First-principles data

When C₂HN₃ (Cc) is calculated with r2SCAN meta-GGA, the D_calc is 3.32 g/cm^3, the formation energy ΔE_cp relative to the most competing phases is 411 meV per atom and the crystal binding energy relative to isolated atoms is 5.00 eV per atom.
We ran r2SCAN meta-GGA on NiRhAl₄ (Pmn2₁) and found that its D_calc is 5.44 g/cm^3, its formation energy ΔE_cp relative to the most competing phases is 57 meV per atom, its crystal binding energy relative to isolated atoms is 4.75 eV per atom and its total density of states (TDOS) at E_F is 0.19 per eV per atom.
When barium calcium tungsten oxide (Fm3̄m) is calculated with r2SCAN meta-GGA, the D_calc is 6.65 g/cm^3, the formation energy ΔE_cp relative to the most competing phases is -67 meV per atom and the crystal binding energy relative to isolated atoms is 6.19 eV per atom.
We ran r2SCAN meta-GGA on Pd₂ZrAl (R3̄m) (nonmagnetic calculation) and found that its D_calc is 8.12 g/cm^3, its crystal binding energy relative to isolated atoms is 5.20 eV per atom and its total density of states (TDOS) at E_F is 0.496 per eV per atom.
We ran rev-vdW-DF2 on Zr2C (P-3m1) and found that its D_calc is 6.28 g/cm^3, its formation energy ΔE_cp relative to the most competing phases is 57 meV per atom and its total density of states (TDOS) at E_F is 0.58 per eV per atom.
When strontium diiodide (Pca2₁) is calculated with r²SCAN+rVV10, the D_calc is 4.53 g/cm^3 and the crystal binding energy relative to isolated atoms is 3.55 eV per atom. Experiment gives SrI2 (Pbca) a density of 4.42 g/cm³ and a cohesive energy of 224.2 kcal/mol, or 3.241 eV per atom.
We ran DFT (PBE) on indium selenobromide (R3m) and found that its D_calc is 4.47 g/cm^3, its formation energy ΔE_cp relative to the most competing phases is 23 meV per atom and its crystal binding energy relative to isolated atoms is 2.77 eV per atom. In experiments on InSeBr (CdCl2 type, R-3m), the density is 5.11 g/cm³ (experimental density, not X-ray).
We ran r²SCAN+rVV10 on Li2GeTeO6 (R3) and found that its D_calc is 5.55 g/cm^3 and its crystal binding energy relative to isolated atoms is 4.44 eV per atom.
We ran r²SCAN+U on CuFe₂TiO₆ (P1) and found that its D_calc is 5.16 g/cm^3.
When cobalt(III) oxyhydroxide (Cm) is calculated with r²SCAN+U, the D_calc is 5.40 g/cm^3 and the formation energy ΔE_cp relative to the most competing phases is 13 meV per atom. When CoO(OH) (NaHF2 type, R-3m) is measured, the density is 4.92 g/cm³ (X-ray density, X-ray powder diffraction).
When Si₂SeCl₂ (Cmcm) is calculated with r²SCAN+D4, the D_calc is 2.49 g/cm^3 and the formation energy ΔE_cp relative to the most competing phases is 81 meV per atom.
When CsYHfO₄ (P1̄) is calculated with r2SCAN meta-GGA, the D_calc is 5.66 g/cm^3, the formation energy ΔE_cp relative to the most competing phases is 44 meV per atom and the crystal binding energy relative to isolated atoms is 6.54 eV per atom.
When Co3Ni4Cu (I4/mmm) is calculated with r2SCAN meta-GGA, the D_calc is 9.14 g/cm^3, the formation energy ΔE_cp relative to the most competing phases is 57 meV per atom, the crystal binding energy relative to isolated atoms is 4.54 eV per atom and the total density of states (TDOS) at E_F is 0.72 per eV per atom.
When TiRe2Os3C2 (P-6m2) is calculated with DFT (PBEsol), the D_calc is 17.53 g/cm^3 and the total density of states (TDOS) at E_F is 0.57 per eV per atom.
We ran PBE+U on Sr2FeRuO6 (C2/m) and found that its D_calc is 5.73 g/cm^3.
We ran r²SCAN+rVV10 on ordered Cs₀.₅Li₀.₅Br (P4/nmm) and found that its D_calc is 3.85 g/cm^3, its formation energy ΔE_cp relative to the most competing phases is 1 meV per atom and its crystal binding energy relative to isolated atoms is 3.24 eV per atom.